Simulation summary

| compound | symmetry | theory | result |
|---|---|---|---|
| SmPt2Si2 | I4/mmm | PBE | density 10.87 g/cm³; energy above competing phases 81 meV/atom; states at Fermi level 0.33 per eV per atom |
| NbReO6 | C2/m | r2SCAN | density 4.79 g/cm³; energy above competing phases 29 meV/atom; cohesive energy 6.03 eV/atom |